First-principles data

crystal  symmetry  case  method  ω_upper/ω_lower for the first phonon band gap (PBEsol, 1 if none)  zero-point vibrational energy calculated with PBEsol [meV atom⁻¹]  vibrational contribution to the entropy at T = 298 K from DFT-PBEsol [J/(mol K)]  normalized first moment of the Na partial phonon DOS (PBEsol) [cm⁻¹]  average force constant of the Na atoms from DFT-PBEsol [N/m]
NaRh2As2 (sodium rhodium arsenide)  I4/mmm  element: Na  PBEsol, harmonic  1.17  30.1  177.0  121  21